Q: What does DFT-HSE06 give for GaInLi2O4 in #82 (at 3 GPa)?
A: The lattice parameter a is 4.477 Å, the unit-cell edge length c is 9.124 Å, the crystallographic density Dx is 4.767 g/cm3, the ⟨dNN⟩ is 1.901 Å, the distance from oxygen to the closest atom in its first coordination shell is 1.848 Å and the longest O–X distance (X = first-shell neighbor) is 2.041 Å.

Task: estimate the DFT-r2SCAN result for an As_In center in InTi2N MAX phase (25% As).
Answer: lattice parameter a 3.111 Å, unit-cell edge length c 13.35 Å, average bond length at the dopant site (12 nearest neighbors) 2.844 Å and ΔV_atom/V_atom -2.145 %